Calculated properties

Formula, System, Theory, Curie-Weiss temperature by the force theorem [K], experiment
rhombohedral lanthanum nickel manganese oxide, transition: Curie, PBE force theorem, 258, "LaMn0.5Ni0.5O3 (alloy, orthorhombic, Pnma): Curie-Weiss temperature 300 K"